DFT results

compound  symmetry  case  functional  result
Bi6Ti3TeO18  P1  Sn on Bi's site, site 1a at 0 0 0, in the growth that favours it most  r2SCAN with HSE06 band edges  E_f(q = +1, EF = E_VBM) -0.02 eV; E_f(q = 0, EF = E_VBM) 2.29 eV; E_f(q = -1, EF = E_VBM) 4.21 eV
MgO₅V₂  Cmcm  -1.2% uniaxial strain along [001]  DFT-r2SCAN  total magnetic moment per atom 0.25 μB per atom